Calculated properties

| Crystal | Symmetry | System | Functional | Result |
|---|---|---|---|---|
| SrNiOS | P4/nmm | T/K = 300 | r²SCAN | lattice thermal conductivity along the a axis 7.2 W/(m K); κ_ph ∥ b 7.2 W/(m K); κ_lat (c axis) 2.4 W/(m K) |
| intermetallic TaMnCoGa | F-43m | T/K = 300 | r²SCAN | κ_L 20 W/(m K); k_L (no isotope scattering) 21 W/(m K); lattice thermal conductivity κ_L for 100 nm grains 12 W/(m K); thermal diffusivity α (lattice only) 6.8 mm²/s; volumetric heat capacity at constant volume 2.96 MJ/(m³ K); heat-capacity-weighted anharmonic phonon linewidth as a percentage of frequency 0.36 |
| Mg6MnVO8 (magnesium manganese vanadium oxide) | P4/mmm | T/K = 300 | r2SCAN+U | lattice thermal conductivity along the a axis 28 W/(m K); κ_ph ∥ b 28 W/(m K); κ_lat (c axis) 24 W/(m K) |
| Ca2Cu2ZrS5 (calcium copper zirconium sulfide) | C2/m | T/K = 300 | r²SCAN | lattice thermal conductivity along the a axis 1.3 W/(m K); κ_ph ∥ b 2.7 W/(m K); κ_lat (c axis) 1.2 W/(m K) |